Simulation summary

- triclinic Ca₃Fe₄V₆O₂₄(001) (space group P1̄), terminated by FeO₂ over V: r2SCAN+U sphere-integrated magnetic moment of the topmost iron atoms 3.77 Bohr magnetons
- RbGd2CuSe4 (space group Cmcm), (001) surface, ending in half a plane of RbCuSe over Se: r2SCAN+rVV10 sphere-integrated magnetic moment of the topmost gadolinium atoms 6.98 Bohr magnetons
- V4As3 (space group C2/m), (20-1) surface, ending in half a plane of V over VAs: r2SCAN meta-GGA sphere-integrated magnetic moment of the topmost vanadium atoms 2.28 Bohr magnetons
- orthorhombic Mg₃Fe₂O₇(110) (space group Cmc2₁), terminated by O over Mg and O: r2SCAN+U sphere-integrated magnetic moment of the topmost iron atoms 3.13 Bohr magnetons
- orthorhombic PuOsB₄(110) (space group Cmmm), terminated by 2 B over Pu: r2SCAN meta-GGA sphere-integrated magnetic moment of the topmost plutonium atoms 4.49 Bohr magnetons
- monoclinic Sr₂Ru₃O₈(311̄) (space group C2/m), terminated by O over O and Ru: r2SCAN meta-GGA sphere-integrated magnetic moment of the topmost ruthenium atoms 0.85 Bohr magnetons
- monoclinic FeIn₃Ti₂O₁₀(100) (space group P2₁), terminated by O over O and 2 O: r2SCAN+U sphere-integrated magnetic moment of the topmost iron atoms 3.87 Bohr magnetons
- BaCu2Ge2O7 (space group Pnma), (001) surface, ending in 2 O over 2 Cu: r2SCAN meta-GGA sphere-integrated magnetic moment of the topmost copper atoms 0.50 Bohr magnetons
- TaCoP (space group Pnma), (001) surface, ending in Co over P: r2SCAN meta-GGA sphere-integrated magnetic moment of the topmost cobalt atoms 1.41 Bohr magnetons
- hexagonal MnFe₃(101̄0) (space group P6₃/mmc), terminated by MnFe over 2 Fe: r2SCAN meta-GGA sphere-integrated magnetic moment of the topmost manganese atoms 4.18 Bohr magnetons, sphere-integrated magnetic moment of the topmost iron atoms 2.91 Bohr magnetons
- orthorhombic SrNi₂Fe(PO₄)₃(110) (space group Imma), terminated by a half-occupied layer of Fe over O: r2SCAN+U sphere-integrated magnetic moment of the topmost iron atoms 3.25 Bohr magnetons, sphere-integrated magnetic moment of the topmost nickel atoms 1.69 Bohr magnetons